We ran PBEsol on a neutral Zr vacancy defect (VZr) (site 1 of 2) in Zr3YN4 (space group Cmmm) (simulation box of 32 atoms) and found that its DOS near E_F (about ±0.4 eV) is 0.230 states/eV per atom.

When p-type conduction in Ru3Nb2Si2 (space group R3m) is calculated with HSE06 with spin–orbit coupling, the thermopower S with 1e+18 carriers/cm³ at 600 K is 601 μV/K, the thermopower S with 1e+19 carriers/cm³ at 600 K is 457 μV/K, the thermopower S with 1e+20 carriers/cm³ at 600 K is 268 μV/K and the thermopower S with 1e+21 carriers/cm³ at 600 K is 132 μV/K.